perovskite TiYO3 (space group Pnma) by PBE0 → spin moment of Ti 0.67 μB; vs experimental value: ordered moment 0.77 μB (powder, for Ti, low temperature, neutron diffraction)